DFT results

compound & symmetry & method & remark & result \\
\hline
In$_2$Te & P$\bar{3}$m1 & r2SCAN+rVV10 & - & net magnetic moment 0.00 μB/formula unit \\
GaCo$_3$Ru$_2$ & Cmmm & r²SCAN & another spin order may be lower & magnetic moment 4.74 μB per formula unit \\
Ag$_2$LaCa$_2$ & P4/mbm & r²SCAN & - & magnetic moment per formula unit 0.00 μB \\
U$_2$ScRb$_2$S$_6$ & C2/m & r2SCAN+rVV10 & - & net magnetic moment 5.00 μB per formula unit \\
tetragonal bilayer Ruddlesden–Popper Ni$_2$La$_3$O$_7$ & - & optB88-vdW & - & magnetic moment per formula unit 0.63 μB \\
GdCsO$_2$ & P6$_3$/mmc & r2SCANh & - & total spin moment per formula unit 0.00 μB \\
In$_2$MgBa$_2$Se$_6$ & C2/m & r2SCAN+rVV10 & - & total magnetic moment 0.00 μB/formula unit \\
WMnB$_4$ & P2$_1$/m & GGA-PBEsol & - & net moment 0.43 μB/formula unit \\